DFT results

r2SCAN gives Al1 Na1 S1 Se2 [No. 8] a cell volume of 237.7 Å³ and a number of formula units Z of 2.
PBEsol predicts that Hf2 Te3 [No. 11] has a cell volume of 266.7 Å³ and a number of formula units Z of 2.
PET-OMat-S (machine-learned potential) predicts that Sc3AgGa5 [P-62m] has a cell volume (Z = 1) of 164.9 Å³.
GFN1-xTB (tight binding) gives B20 CoSi [P213] a cell volume of 91.94 Å³ and a number of atoms in the cell of 8.
r2SCAN predicts that Cu4 Mg1 O3 [No. 13] has a cell volume of 956.8 Å³ and a number of formula units Z of 10.
PBE gives Ba1 S2 Te1 [No. 113] a cell volume (Z = 2) of 221.4 Å³ and a volume per atom of 27.68 Å³.
LDA predicts that Fe4 Hf1 Zr1 [No. 216] (remark: doubtful) has a cell volume of 310.1 Å³ and a number of formula units Z of 4.
r2SCAN predicts that Ag8 Fe1 [No. 139] has a cell volume (18 atoms) of 304.0 Å³.
r2SCAN gives Rh2PtGa2 [P-3m1] a cell volume of 76.20 Å³ and a number of atoms in the cell of 5.
r2SCAN gives HfTa2Cu [P4/mmm] a cell volume of 69.46 Å³ and a number of atoms in the cell of 4.
PET-OMAD-S (machine-learned potential) gives ordered In0.25Sc0.75N [No. 12] a cell volume (16 atoms) of 183.8 Å³.
r²SCAN+D3 gives Br3 H3 N1 P1 [No. 8] a cell volume of 315.5 Å³ and a number of formula units Z of 2.
PBE gives GeRuSe4 [Cmmm] a cell volume (Z = 2) of 271.2 Å³ and a volume per atom of 22.60 Å³.
r2SCAN predicts that Be12SiB6 [P1] has a cell volume of 149.2 Å³ and a number of atoms in the cell of 19.
r2SCAN gives HfTa5Mo4 [P4/mmm] a cell volume of 173.1 Å³, a number of atoms in the cell of 10 and a volume per atom of 17.31 Å³.
PBEsol+D3 gives Cu2 Mg1 Se4 Sn1 [No. 82] a cell volume of 367.0 Å³ and a number of formula units Z of 2.
CHGNet 0.3.0 (machine-learned potential) predicts that Ba2 Ni1 O6 Re1 [No. 225] has a cell volume of 543.1 Å³ and a number of formula units Z of 4.
r2SCAN gives Au2 In1 Lu2 [No. 136] a cell volume of 441.8 Å³ and a number of formula units Z of 4.
r2SCAN gives ordered W0.5Mo0.5Al5 [No. 149] a cell volume (12 atoms) of 181.4 Å³.
LDA gives ordered SbP0.5As1.5Ga [No. 25] a cell volume (8 atoms) of 208.5 Å³.
HSE06+D3 predicts that Ag2 Hg1 Pb1 Se2 Te2 [No. 5] has a cell volume of 478.9 Å³ and a number of atoms in the cell of 16.
PBEsol predicts that Cu1 La1 Si1 [No. 187] has a cell volume (Z = 1) of 61.94 Å³.
r2SCAN predicts that As1 Br1 Zn2 [No. 122] has a cell volume of 398.8 Å³, a number of atoms in the cell of 16 and a volume per atom of 24.93 Å³.
PBE predicts that F7 Gd2 Rb1 [No. 12] has a cell volume of 738.8 Å³ and a number of atoms in the cell of 40.